With DFT-r2SCAN, we obtain for a neutral missing N atom (VN) in cerium aluminum nitride Ce2AlN3 (space group C2/c, #15) a vacancy-induced change in total magnetic moment of 0.73 Bohr magnetons.
With r2SCAN+rVV10, we obtain for a neutral missing Te atom (VTe) in Al2GeTe2 (space group P-3m1, #164) a vacancy-induced change in total magnetic moment of 0.00 Bohr magnetons.
Calculations on a neutral S vacancy in NiCo2S4 (space group Fd-3m) with DFT-r2SCAN yield a vacancy-induced change in total magnetic moment of 0.00 Bohr magnetons.